DFT results

Task: estimate the at 0 K, r2SCAN+rVV10 result for AlI3Cl4 (Pmn21).
Answer: largest linear electro-optic coefficient at constant strain 40.60 pm/V, highest clamped EO figure of merit n³r 207.7 pm/V and n³r^S/ε in the optimum orientation (ε ∥ applied field) 44.42 pm/V

Task: estimate the r2SCAN+rVV10 result for AlMgOx glass (Al:Mg = 73:27) (remark: a learned potential made the glass; this method failed its lab check; its conductivities tend to be low).
Answer: Allen–Feldman thermal conductivity κAF at T = 600 K 1.78 W/(m K)

Task: estimate the DFT (PBEsol) result for NiZn2In (P63/mmc).
Answer: D(E) averaged from about 0.2 eV below to about 0.2 eV above EF 0.288 states/eV per atom

Q: What does r2SCAN+rVV10 shifted to the HSE06 gap give for ordered Rb0.5Na2.5P (Immm)?
A: The calculated excess of the optical onset over the energy gap is 0.11 eV, the energy at which direct absorption first reaches 10 per micrometre is 1.74 eV, the direct optical absorption coefficient α at λ = 589 nm is 16 per μm and the ideal solar cell efficiency η (thickness L = 0.5 μm, direct absorption) is 14.6 %.

Q: What does DFT (r2SCAN) give for TiCuGe2 (P4/nmm)?
A: The interband ε2 at 3 eV is 20 and the interband ε2 at 5 eV is 11.

Q: What does DFT (r2SCAN) give for Sc5HfGa3 (P63/mcm)?
A: The magnitude of the Hf spin magnetic moment with spin-orbit coupling is 0.50 μB and the total spin moment M_spin with spin–orbit coupling (SOC) is 3.14 μB per formula unit.

Q: What does DFT (r2SCAN) give for Bi7MoSi8O28 (P1) (remark: the magnetic order is undecided)?
A: The net spin moment is 0.07 μB per atom.

Task: estimate the DFT (r2SCAN) result for MnNi4Ir (Cmmm).
Answer: saturation magnetisation μ_0M_s 1.11 T and spin polarization ratio at the Fermi level -24 %

Task: estimate the hybrid DFT (HSE06) result for Cl substituting for Se in Ga2Se2Te (I41md) (1 in 12) (remark: doubtful: it includes the strain energy of another functional's geometry).
Answer: energy of substitution 1.17 eV

Task: estimate the r2SCAN+rVV10 with HSE06 band edges result for C substituting for As (CAs) in Ca3AsCl3 (Pm-3m) (in the growth regime where the defect forms most readily).
Answer: energy of formation for net charge +1 with the electron chemical potential at the VBM 1.33 eV, energy of formation for net charge 0 with the electron chemical potential at the VBM 1.61 eV and energy of formation for net charge -1 with the electron chemical potential at the VBM 2.73 eV

Q: What does r2SCAN with HSE06 band edges give for a native O interstitial (O(i)) in BaLa2PtO5 (P4/mbm) (remark: further charges may be stable)?
A: The emission bandwidth at 300 K for hole capture by a center of charge -2 is 0.52 eV.

Q: What does DFT (r2SCAN) give for La8CoPt2 (C2/m)?
A: The electric field gradient Vzz at Co is -8.57 ×10²¹ V/m², the ηQ(Co) is 0.51, the Co quadrupolar coupling magnitude is 87.1 MHz and the highest Co NQR frequency is 18.2 MHz.